Computed values

Q: What does MS2 give for zirconium nickel tin half-Heusler?
A: The formation energy from the elements is -0.69 eV per atom.

Task: estimate the r²SCAN+D4 result for BiCdO2Cl [P21/m].
Answer: computed min. direct gap 3.60 eV

Task: estimate the r²SCAN with HSE06 band edges result for Sn on As's site in FeAs2 [Pnnm] (in the growth that favours it most).
Answer: formation energy in the -1 charge state with the Fermi level at the valence band maximum 2.00 eV

Q: What does DFT-r2SCAN give for C2La5Sn2 [Pbam]?
A: The Sn 5p orbital occupancy per atom is 3.0, the DOS-weighted average of E − EF over occupied Sn 5p states is -1.53 eV, the C 2p orbital occupancy per atom is 3.0 and the DOS-weighted average of E − EF over occupied C 2p states is -3.92 eV.

Q: What does DFT-PBEsol give for B2 lithium bromide?
A: The direction-averaged optical dielectric constant is 3.763, the static refractive index n(0) averaged over directions is 1.940 and the birefringence (ne − no) is 0.000.
When LiBr (Fm-3m) is measured, the electronic permittivity is 3.22. When LiBr (cubic, Fm-3m) is measured, the refractive index is 1.784 (at 589 nm).

Q: What does DFT-r2SCAN give for Al2Ca5Ge2N8 [Pbcn]?
A: The energy above the convex hull is 0.0 meV/atom, the cohesive energy (E_coh) is 4.85 eV per atom and the density ρ is 3.72 g/cm³.

Task: estimate the diffusion Monte Carlo on cohesion (with LDA's fixed nodes) result for Ba3P14 [P2_1/c].
Answer: DMC atomization energy per atom 3.65 eV per atom

Task: estimate the r²SCAN+U result for KNiGa2(PO4)3·2H2O [C2/c].
Answer: F_vib(50 K) 124 meV/atom, F_vib(100 K) 122 meV/atom, F_vib(200 K) 115 meV/atom, F_vib(298 K) 101 meV/atom, F_vib(600 K) 30 meV/atom and F_vib(1000 K) -112 meV/atom

Task: estimate the DFT-r2SCAN result for FeHfPd6 [P4/mmm].
Answer: G-modulus 78.6 GPa, Young's modulus E 207 GPa, Poisson's ratio 0.32, density ρ 12 g/cm³, modulus of hydrostatic compression 189 GPa and universal anisotropy 0.75

Q: What does DFT-r2SCAN give for F5Rb2Sc [C2/m]?
A: The r2SCAN-calculated gap in the absence of spin-orbit effects is 7.45 eV.

Q: What does r²SCAN+rVV10 give for AgBaTe3Y [Cmcm]?
A: The Ag 4d orbital occupancy per atom is 9.9, the occupied Ag 4d band centre relative to the VBM is -4.39 eV, the Ba 5p orbital occupancy per atom is 6.0, the occupied Ba 5p band centre relative to the VBM is -13.57 eV, the Y 4d orbital occupancy per atom is 1.9 and the Te 5s orbital occupancy per atom is 1.8.

Task: estimate the r²SCAN+U result for Fe(SeO4)F [P-1].
Answer: F 2p orbital occupancy per atom 5.7 and occupied F 2p band centre relative to the VBM -3.09 eV